Computed values

- Bi4Pd2Ni (C2/m): r2SCAN states at the Fermi level per eV per atom of its element (Ni 3d) 0.61, states at the Fermi level per eV per atom of its element (Pd 4d) 0.20, states at the Fermi level per eV per atom of its element (Bi 6s) 0.047, states at the Fermi level per eV per atom of its element (Bi 6p) 0.48